First-principles data

* Li2Na2OI2 (I4/mmm, no. 139): PBEsol+D3 cell volume 294.2 Å³, number of atoms in the cell 14
* Hg2SeS (P3_221, no. 154): r²SCAN unit cell volume 320.4 Å³, number of atoms in the cell 12
* WTa4Ge3B (Cmcm, no. 63): GGA-PBE unit-cell volume (Z = 4) 551.2 Å³
* SnY6GeC2 (Fm-3m, no. 225): HSE unit-cell volume 907.9 Å³, number of formula units Z 4
* W5B4C3 (P-6m2, no. 187): r²SCAN unit cell volume 119.6 Å³, number of atoms in the cell 12
* Al6N2P2SbAs (P1, no. 1): r²SCAN cell volume V (12 atoms) 214.8 Å³
* RuAcGe (I4_1md, no. 109): r²SCAN volume of the conventional unit cell (12 atoms) 287.9 Å³
* zinc-blende manganese monotelluride: r²SCAN volume of the conventional unit cell 259.7 Å³, number of formula units Z 4, volume per atom 32.47 Å³
* AgGaO2 (C2/m): PET-OMAD-S (machine-learned potential) cell volume 95.43 Å³, number of atoms in the cell 8
* Sc2NbAlC2 (P63/mmc): revTPSS volume of the unit cell (12 atoms) 177.7 Å³, volume per atom 14.81 Å³
* ZnCd2Cl6 (C2/c, no. 15): r2SCAN+rVV10 volume of the unit cell (36 atoms) 898.9 Å³
* B3 magnesium selenide: RPBE unit-cell volume 225.9 Å³, number of formula units Z 4
* Cr3Rh2O12 (P21/c): r2SCAN+U unit-cell volume (Z = 4) 941.1 Å³
* NiFePBr (P3m1, no. 156): MACE-MPA-0 (machine-learned potential) cell volume (Z = 1) 62.73 Å³, volume per atom 15.68 Å³
* W (Pm-3n): r²SCAN volume of the unit cell 129.1 Å³, number of atoms in the cell 8, volume per atom 16.13 Å³
* MgMoCl6 (R-3): HSE volume of the conventional unit cell (hexagonal axes) 562.2 Å³, number of atoms in the cell 24